Compound  Symmetry  Method  Result
HfF4  I41/amd, No. 141  r2SCAN  mean net atomic charge of Hf from Bader analysis 2.94 e; mean net atomic charge of F from Bader analysis -0.73 e
La2MgPd3Ge4  P-4m2, No. 115  r2SCAN  mean net atomic charge of La from Bader analysis 1.58 e; mean net atomic charge of Mg from Bader analysis 1.55 e; mean net atomic charge of Pd from Bader analysis -0.87 e; mean net atomic charge of Ge from Bader analysis -0.52 e
C4H7CdN3O6S  P-1, No. 2  r²SCAN+rVV10  mean net atomic charge of Cd from Bader analysis 1.35 e; mean net atomic charge of C from Bader analysis 1.35 e; mean net atomic charge of O from Bader analysis -1.25 e; mean net atomic charge of N from Bader analysis -1.00 e; mean net atomic charge of H from Bader analysis 0.55 e; mean net atomic charge of S from Bader analysis -0.07 e
Ti3P  I-4, No. 82  r2SCAN  mean net atomic charge of Ti from Bader analysis 0.72 e; mean net atomic charge of P from Bader analysis -2.17 e
Gd2HgPb3  Cmmm  r2SCAN  mean net atomic charge of Gd from Bader analysis 1.38 e; mean net atomic charge of Hg from Bader analysis -0.64 e; mean net atomic charge of Pb from Bader analysis -0.71 e
LiGaV4O8  I-4, No. 82  r²SCAN+U  mean net atomic charge of Li from Bader analysis 0.90 e; mean net atomic charge of Ga from Bader analysis 1.95 e; mean net atomic charge of V from Bader analysis 1.92 e; mean net atomic charge of O from Bader analysis -1.31 e
CuP4S3I  Cmce, No. 64  r²SCAN+rVV10  mean net atomic charge of Cu from Bader analysis 0.38 e; mean net atomic charge of P from Bader analysis 0.47 e; mean net atomic charge of S from Bader analysis -0.62 e; mean net atomic charge of I from Bader analysis -0.41 e
BaLa2Te4  Cmcm, No. 63  r²SCAN+rVV10  mean net atomic charge of Ba from Bader analysis 1.44 e; mean net atomic charge of La from Bader analysis 1.75 e; mean net atomic charge of Te from Bader analysis -1.23 e